Simulation summary

Compound  Symmetry  Case  Method  Remark  Result  experimental value
BaAgSeI  R-3m  -  r2SCAN+rVV10 shifted to the HSE06 gap  -  static refractive index n(0) 2.26; optical permittivity ε$_{opt}$ 5.10; index of refraction at 589 nm 2.44; Δn (long-wavelength limit) 0.038; birefringence (λ = 589 nm) 0.082; direct absorption edge (α = 1 μm⁻¹) 2.47 eV  -
NbVSi$_{4}$  P2, no. 3  -  r²SCAN  -  G 153 GPa; elastic modulus (E) 358 GPa; Poisson's ratio σ 0.17; density 5.21 g/cc; incompressibility K 183 GPa; elastic anisotropy index Aᵁ 0.06  -
Ir$_{8}$Ni  I4/mmm, no. 139  +0.75% uniaxial deformation along [100]  r²SCAN  -  mean density of states in a window of roughly ±0.2 eV centred on E$_{F}$ 1.050 states/eV per atom; energy relative to the unstrained structure 1.265 meV/atom; tension-positive uniaxial stress 3.813 GPa  -
Fe$_{2}$VAl  Fm$\bar{3}$m, no. 225  -  r²SCAN  -  optical permittivity ε$_{opt}$ 33.24; lowest zone-centre optical mode frequency 253 cm^-1; highest zone-centre vibrational frequency including the LO shift 436 cm^-1  -
RbScSnTe$_{3}$  P2$_{1}$/m, no. 11  -  r2SCAN+rVV10  -  calculated smallest direct gap including spin–orbit coupling (SOC) 0.99 eV  -
orthorhombic lanthanum tantalate  -  uniaxial ε_[100] = +3%, ε$_{⊥}$ = 0  SevenNet-0+D3(BJ) (machine-learned potential)  -  energy relative to the unstrained structure 13.09 meV/atom; tension-positive uniaxial stress 9.775 GPa  -
MgHf$_{2}$Ru$_{5}$B$_{2}$  P4/mbm, no. 127  -  r²SCAN  -  average Bader volume of Mg 4.9 Å^3; average Bader volume of Hf 12.4 Å^3; average Bader volume of Ru 17.9 Å^3; average Bader volume of B 7.6 Å^3  -
IrSb$_{2}$  P2$_{1}$/c, no. 14  substitutional N on the Sb site, site 4e, (x, y, z) = (0.16, 0.64, 0.32), μ limit with the lowest defect E$_{form}$  r2SCAN with HSE06 band edges  further charges may be stable  energy of defect formation with the Fermi level at the gap centre 4.44 eV  -
Rb$_{2}$KAuO$_{2}$  Pnnm, no. 58  -  r2SCAN+rVV10  -  number of 2p electrons per oxygen atom in filled states 5.2; DOS-weighted average of E − E$_{VBM}$ over occupied O 2p states -1.72 eV  -
NbPtZn  Immm, no. 71  -  r²SCAN  -  Nb 4d projected DOS at the Fermi level (states/eV per Nb atom) 0.75; Pt 5d projected DOS at the Fermi level (states/eV per Pt atom) 0.12; Zn 3d projected DOS at the Fermi level (states/eV per Zn atom) 0.013  -
Mg7NiO8  P4/mmm  (001) surface, ending in Mg2O2 over MgNiO2, from the bulk band edges  HSE06  -  VBM depth below vacuum 5.68 eV  -
Ga2Si2Se7  C2/m  -  HSE06  -  calculated bandgap 0.61 eV  -
La$_{6}$Sb$_{3}$P$_{2}$Se  C2/m, no. 12  -  r2SCAN+rVV10  -  calculated bandgap 0.00 eV  -
Hf$_{2}$FeSb  P2$_{1}$/m, no. 11  -  r²SCAN  -  absolute local spin moment on Fe including SOC 1.88 μB  -
Nb$_{2}$P$_{4}$O$_{15}$  P2$_{1}$, no. 4  free carriers (electrons)  HSE06+SOC  The electrons are so heavy that they may hop rather than move in bands, which the calculation assumes  absolute Seebeck coefficient S(T = 600 K) at doping level N = 1e+18 cm⁻³ -707 uV/K; absolute Seebeck coefficient S(T = 600 K) at doping level N = 1e+19 cm⁻³ -509 uV/K; absolute Seebeck coefficient S(T = 600 K) at doping level N = 1e+20 cm⁻³ -310 uV/K; absolute Seebeck coefficient S(T = 600 K) at doping level N = 1e+21 cm⁻³ -106 uV/K  -
VCu  P4/mmm, no. 123  -  PBEsol  -  volume 12.0 Å³ per atom  -
barium hexaboride (BaB$_{6}$)  Pm$\bar{3}$m, no. 221  -  r²SCAN  -  formation energy from the elements -0.48 eV/atom  formation enthalpy -79.6 kcal/mol (298 K)
LiAlCl4  P21/c  (010) surface, ending in 2 Cl (out of AlCl3) over AlCl (out of AlCl3) and Cl  r²SCAN  -  isotropic surface stress f (tensile positive) 0.0 N/m  -
BaCaMn2O5  P4/mmm  at 600 K  r2SCAN+U  -  cubic anharmonic force as a percentage of the harmonic force at classical thermal displacements 22; % of heat-carrying phonon scattering from 4ph processes 13; percentage contribution of tunneling to thermal conductivity 12  -
Ag$_{5}$Cu$_{3}$HP$_{4}$O$_{16}$  C2/c, no. 15  -  r²SCAN  -  conduction-band density-of-states effective mass 9.5 m_0; effective density of states in the conduction band at room temperature 7.4e+20 cm^-3; energy distance to the next-lowest conduction band with the same spin orientation 0.00 eV; absolute energy difference between the majority- and minority-spin conduction band edges 0.33 eV; effective hole mass 3.5 m_0; m*$_{DOS}$,h 4.8 m_0  -
SnSiC$_{2}$  Cm, no. 8  -  PBEsol  -  average distance from Si to its 2 nearest neighbors 1.931 Å; average distance from Sn to its 2 nearest neighbors 2.211 Å  -
LaOF(001) deposited on TiAl(110)  -  -  r2SCAN+rVV10  this method missed its lab check  film material's bulk static relative permittivity normal to the interface 10.7; bulk electronic dielectric constant of the film material normal to the interface 3.15  -
Ti$_{2}$Ru$_{3}$Sb$_{2}$  R3m, no. 160  -  r²SCAN  -  formation energy from the elements -0.65 eV/atom  -
HfZrS$_{2}$Se$_{2}$  Cm, no. 8  +1% uniaxial deformation along [010]  HSE06+D3  -  softest optical mode frequency at q = 0 (negative if unstable) 61.50 cm^-1  -
La$_{8}$P$_{3}$Se$_{5}$  R$\bar{3}$m, no. 166  -  r2SCAN+rVV10  -  density of states at the Fermi level 0.35 per eV per atom  -
ScMgAu$_{2}$Si$_{2}$  P$\bar{6}$m2, no. 187  -  r²SCAN  -  Sc 3d projected DOS at the Fermi level (states/eV per Sc atom) 0.54; Au 5d projected DOS at the Fermi level (states/eV per Au atom) 0.061; Si 3p projected DOS at the Fermi level (states/eV per Si atom) 0.28  -
Y$_{2}$MgPd$_{3}$Ge$_{4}$  P$\bar{4}$m2, no. 115  -  r²SCAN  -  CIE L* 75; a* (CIELAB colour) 0.00; CIE b* 3; chroma C* 3  -
Na5Ho4Si4O16F  I-4  -  r²SCAN  -  mean atoms-in-molecules (AIM) charge on Na 0.89 e; mean atoms-in-molecules (AIM) charge on Ho 2.25 e; mean atoms-in-molecules (AIM) charge on Si 3.30 e; mean atoms-in-molecules (AIM) charge on O -1.61 e; mean atoms-in-molecules (AIM) charge on F -0.85 e  -
InAl3STe5  Cm  at 3 GPa  LDA  doubtful  m$_{e}$* 0.23 m_0  -
Sc6Si5  Ibam  -  r²SCAN  -  maximum ρλ over the transport axes 58.9 ×10⁻¹⁶ Ω m²  -
Hf$_{3}$ScZn$_{2}$Al$_{6}$  R3m, no. 160  -  PET-OMAD-S (machine-learned potential)  -  formation energy from the elements -0.44 eV/atom  -
GaAl2As3  P3m1  (11-20) surface, 4.0 Å film  r²SCAN  -  CBM depth below vacuum 3.62 eV  -